* Mg2PdSi2 in #127: PET-OMAD-S (machine-learned potential) lowest optical phonon frequency at Γ (imaginary shown as negative) 62.76 cm-1
* SrAgSeCl in #129: PET-OMAD-S (machine-learned potential) lowest optical phonon frequency at Γ (imaginary shown as negative) 41.14 cm-1
* Ta3Co in #123: PBEsol lowest optical phonon frequency at Γ (imaginary shown as negative) 102.5 cm-1
* AgScSe2 in #122: PBEsol lowest optical phonon frequency at Γ (imaginary shown as negative) 14.68 cm-1, ε∞ (isotropic average) 7.536, polarization-averaged long-wavelength refractive index 2.745